Computed values

formula, symmetry, theory, result
YZnAl, "Ima2, No. 46", DFT (r2SCAN), principal component of the electric field gradient at the yttrium site -3.89 ×10²¹ V/m²; asymmetry parameter of the electric field gradient at Y 0.47; principal component of the electric field gradient at the zinc site 4.34 ×10²¹ V/m²; asymmetry parameter of the electric field gradient at Zn 0.40; magnitude of the Zn quadrupole coupling constant 12.8 MHz; position of the highest-frequency peak in the zinc NQR spectrum 3.73 MHz
ScNi2Sb2, "P4/nmm, No. 129", DFT (r2SCAN), ε_2 at 633 nm 18